Calculated properties

[r2SCAN meta-GGA] Nb2WCr in P4/mmm: mean Bader basin volume (Nb) = 15.2 Å³, mean Bader basin volume (W) = 19.7 Å³, mean Bader basin volume (Cr) = 14.0 Å³
[r2SCAN meta-GGA] La2Pd5Ge2 in P4/mmm, No. 123: mean Bader basin volume (La) = 20.0 Å³, mean Bader basin volume (Pd) = 19.4 Å³, mean Bader basin volume (Ge) = 17.6 Å³
[r²SCAN+rVV10] KBaInAs2 in C2/m, No. 12: mean Bader basin volume (K) = 24.4 Å³, mean Bader basin volume (Ba) = 31.4 Å³, mean Bader basin volume (In) = 25.1 Å³, mean Bader basin volume (As) = 42.7 Å³
[r²SCAN+U] BaNd2Mn2O7 in I4/mmm, No. 139: mean Bader basin volume (Ba) = 20.9 Å³, mean Bader basin volume (Nd) = 16.5 Å³, mean Bader basin volume (Mn) = 7.5 Å³, mean Bader basin volume (O) = 12.6 Å³
[r²SCAN+rVV10] VS4At in P-1, No. 2: mean Bader basin volume (V) = 8.7 Å³, mean Bader basin volume (S) = 25.1 Å³, mean Bader basin volume (At) = 46.0 Å³
[r²SCAN+rVV10] BaEuI2F2 in P4mm: mean Bader basin volume (Ba) = 24.4 Å³, mean Bader basin volume (Eu) = 20.3 Å³, mean Bader basin volume (I) = 44.2 Å³, mean Bader basin volume (F) = 14.0 Å³
[r2SCAN meta-GGA] La2NiSn3 in Pmm2, No. 25: mean Bader basin volume (La) = 24.8 Å³, mean Bader basin volume (Ni) = 20.5 Å³, mean Bader basin volume (Sn) = 30.9 Å³
[r2SCAN meta-GGA] Ta2Cr3Ge in P6_3/mmc, No. 194: mean Bader basin volume (Ta) = 15.3 Å³, mean Bader basin volume (Cr) = 12.2 Å³, mean Bader basin volume (Ge) = 16.3 Å³
[r2SCAN meta-GGA] Ca3Mg2Sn4 in C2/m, No. 12: mean Bader basin volume (Ca) = 16.2 Å³, mean Bader basin volume (Mg) = 8.2 Å³, mean Bader basin volume (Sn) = 47.1 Å³
[r2SCAN meta-GGA] Pt2Ge in Pnma, No. 62: mean Bader basin volume (Pt) = 17.7 Å³, mean Bader basin volume (Ge) = 11.5 Å³
[r2SCAN meta-GGA] DyZn5 in P6/mmm, No. 191: mean Bader basin volume (Dy) = 17.9 Å³, mean Bader basin volume (Zn) = 16.2 Å³
[r²SCAN+U] Lu2FeTiO6 in P-1: mean Bader basin volume (Lu) = 12.4 Å³, mean Bader basin volume (Fe) = 9.6 Å³, mean Bader basin volume (Ti) = 6.6 Å³, mean Bader basin volume (O) = 12.8 Å³
[r2SCAN meta-GGA] Sr2Cu3Ga5 in Ibam: mean Bader basin volume (Sr) = 18.4 Å³, mean Bader basin volume (Cu) = 18.1 Å³, mean Bader basin volume (Ga) = 20.0 Å³
[r2SCAN meta-GGA] CsCo2P2 in I4/mmm, No. 139: mean Bader basin volume (Cs) = 31.2 Å³, mean Bader basin volume (Co) = 11.9 Å³, mean Bader basin volume (P) = 21.6 Å³
[r2SCAN meta-GGA] ordered HfGa1.5Al0.5 in Cmmm, No. 65: mean Bader basin volume (Hf) = 15.6 Å³, mean Bader basin volume (Ga) = 19.0 Å³, mean Bader basin volume (Al) = 15.2 Å³
[r2SCAN meta-GGA] BaRhPt2Ga4 in R-3m, No. 166: mean Bader basin volume (Ba) = 28.5 Å³, mean Bader basin volume (Rh) = 15.9 Å³, mean Bader basin volume (Pt) = 23.7 Å³, mean Bader basin volume (Ga) = 15.4 Å³
[r²SCAN+U+rVV10] LiFe2Cl6 in C2, No. 5: mean Bader basin volume (Li) = 3.7 Å³, mean Bader basin volume (Fe) = 12.4 Å³, mean Bader basin volume (Cl) = 30.7 Å³
[r2SCAN meta-GGA] ZrCo6Ge6 in Immm, No. 71: mean Bader basin volume (Zr) = 13.2 Å³, mean Bader basin volume (Co) = 11.3 Å³, mean Bader basin volume (Ge) = 14.5 Å³
[r²SCAN+rVV10] Y5As4Te in C2/m, No. 12: mean Bader basin volume (Y) = 15.8 Å³, mean Bader basin volume (As) = 33.9 Å³, mean Bader basin volume (Te) = 38.3 Å³
[r2SCAN meta-GGA] Sr4PbO6 in R-3c, No. 167: mean Bader basin volume (Sr) = 17.1 Å³, mean Bader basin volume (Pb) = 13.2 Å³, mean Bader basin volume (O) = 15.8 Å³
[r²SCAN+rVV10] C7H5Cl2FN2O3 in P-1, No. 2: mean Bader basin volume (C) = 7.0 Å³, mean Bader basin volume (H) = 3.8 Å³, mean Bader basin volume (O) = 15.5 Å³, mean Bader basin volume (N) = 15.3 Å³, mean Bader basin volume (Cl) = 28.5 Å³, mean Bader basin volume (F) = 15.1 Å³
[r2SCAN meta-GGA] Sr6Sn2N in Fm-3m, No. 225: mean Bader basin volume (Sr) = 23.1 Å³, mean Bader basin volume (Sn) = 64.2 Å³, mean Bader basin volume (N) = 19.2 Å³
[r²SCAN+U] AcV3(BO3)4 in R3, No. 146: mean Bader basin volume (Ac) = 20.1 Å³, mean Bader basin volume (V) = 8.1 Å³, mean Bader basin volume (B) = 1.5 Å³, mean Bader basin volume (O) = 13.3 Å³
[r²SCAN+rVV10] Rb4HCl3 in Cmmm: mean Bader basin volume (Rb) = 30.0 Å³, mean Bader basin volume (H) = 25.7 Å³, mean Bader basin volume (Cl) = 39.3 Å³